Calculated properties

When ordered Hf0.4Zr0.4Ti0.2S2 [R3m] is calculated with PBEsol+DMFT, the γel is 1.449 mJ/(mol K²).

When AlZn2AgTe4 [I-42m] is calculated with r2SCAN+rVV10, the isochoric heat capacity CV at T = 50 K is 86.4 J/(mol K), the isochoric heat capacity CV at T = 100 K is 144.0 J/(mol K), the isochoric heat capacity CV at T = 200 K is 180.0 J/(mol K), the isochoric heat capacity CV at T = 298 K is 190.4 J/(mol K), the isochoric heat capacity CV at T = 600 K is 196.8 J/(mol K) and the isochoric heat capacity CV at T = 1000 K is 198.4 J/(mol K).

We ran DFT (r2SCAN) on MgLa4Ge2 [Cc] and found that its energy above the ground-state hull is 112 meV per atom, its E_coh is 4.17 eV/atom, its DOS(EF) is 0.76 per eV per atom, its Sommerfeld parameter γ from the bare DOS at EF is 12.60 mJ/(mol K²) and its theoretical density is 5.68 g/cm³.

When Mo2O3 [R-3c] is calculated with PBEsol+DMFT, the γel is 1.220 mJ/(mol K²).

When W2In2O5 [P2_1/c] is calculated with PET-MAD, harmonic, at constant volume, on a structure that the potential relaxed and DFT didn't, the MLIP harmonic CV(298 K) is 179.1 J/(mol K).

We ran PBEsol+DMFT on TaTiW2 [P4/mmm] and found that its γel is 12.036 mJ/(mol K²).

Experimentally, Au (Fm-3m) has a standard entropy of 47.4 J/(mol K) (fcc, 298.15 K). When Au [Fm-3m] is calculated with DFT (r2SCAN), the phonon contribution to the entropy (T = 50 K) is 11.2 J/(mol K), the phonon contribution to the entropy (T = 100 K) is 24.7 J/(mol K), the phonon contribution to the entropy (T = 200 K) is 40.8 J/(mol K), the phonon contribution to the entropy (T = 298 K) is 50.6 J/(mol K), the phonon contribution to the entropy (T = 600 K) is 67.9 J/(mol K) and the phonon contribution to the entropy (T = 1000 K) is 80.6 J/(mol K).

We ran r2SCAN, harmonic, at constant volume on Zn2SrAs2 [P-3m1] and found that its harmonic vibrational heat capacity at 298 K calculated with r2SCAN is 119.5 J/(mol K).